Calculated properties

With r2SCAN+rVV10, we obtain for LiIn2PaTe4 (space group P2/m) an interband onset of 0.56 eV, a sunlight absorbed by an opaque piece of 60 %, a daylight through a 10 nm film of 30 %, a width of hyperbolic range of 0.00 eV and a mean interband ε2 from 800 to 2500 nm of 4.0.